Q: What does GGA-PBE give for WMoN2 [Imm2]?
A: The volume of the conventional unit cell is 82.33 Å³ and the number of formula units Z is 2.